r2SCAN+rVV10 predicts that ZrSe2 on HfS2 has an interlayer binding energy of 13.71 meV/Å^2, an interlayer distance of 3.358 Å and an interfacial dipole of 0.001 eV.
r2SCAN+rVV10 predicts that 1L-In2Se3-tet/1L-PbI2 has an interlayer binding energy of 9.62 meV/Å^2, an interlayer distance of 3.652 Å and an interfacial dipole of 0.037 eV.
r2SCAN+rVV10 predicts that 1L-TeO2/1L-HfS3 has an interlayer binding energy of 15.75 meV/Å^2, an interlayer distance of 3.114 Å and an interfacial dipole of 0.019 eV.
r2SCAN+rVV10 predicts that 1L-PtS2/1L-MoTe2 has an interlayer binding energy of 16.1 meV/Å^2, an interlayer distance of 3.59 Å and an interfacial dipole of 0.194 eV.
r2SCAN+rVV10 gives 1L-HfSe2/1L-MoTeSe an interlayer binding energy of 15.5 meV/Å^2, an interlayer distance of 3.50 Å and an interfacial dipole of 0.0218 eV.
r2SCAN+rVV10 predicts that 1L-PtO2/1L-PbFI has an interlayer binding energy of 12.8 meV/Å^2, an interlayer distance of 3.20 Å and an interfacial dipole of 0.106 eV.
r2SCAN+rVV10 gives GeH on ZrNBr an interlayer binding energy of 8.64 meV/Å^2, an interlayer distance of 2.70 Å and an interfacial dipole of 0.0518 eV.
r2SCAN+rVV10 predicts that 1L-BiOCl/1L-HfNCl has an interlayer binding energy of 12.1 meV/Å^2 and an interlayer distance of 3.28 Å.
r2SCAN+rVV10 gives 1L-PtSSe/1L-PtSe2 an interlayer binding energy of 14.9 meV/Å^2, an interlayer distance of 3.44 Å and an interfacial dipole of -0.0168 eV.
r2SCAN+rVV10 predicts that 1L-SnS/1L-PbBi2Te4 has an interlayer binding energy of 17.8 meV/Å^2 and an interlayer distance of 3.38 Å.
r2SCAN+rVV10 gives 1L-HfS2/1L-MoTe2 an interlayer binding energy of 15.74 meV/Å^2, an interlayer distance of 3.592 Å and an interfacial dipole of 0.157 eV.